Computed values

NiPd3O8 (P4332), temperature: 300 by DFT-r2SCAN -> lattice contribution to the c-axis thermal conductivity at 300 K from Boltzmann transport theory at the r2SCAN level 54.43 W/mK, κL(isotopically pure)/κL(natural) − 1 (r2SCAN, 300 K) 10.1 %
zinc-blende CdS (F-43m), temperature: 300 by r2SCAN+rVV10 -> lattice contribution to the c-axis thermal conductivity at 300 K from Boltzmann transport theory at the r2SCAN level 12.83 W/mK; vs measured: CdS (wurtzite, P63mc): thermal conductivity 0.2 W/(cm K) (along c)
GeTeO5 (#15), temperature: 300, grain: 20 by DFT-r2SCAN -> lattice contribution to the c-axis thermal conductivity at 300 K from Boltzmann transport theory at the r2SCAN level 16.79 W/mK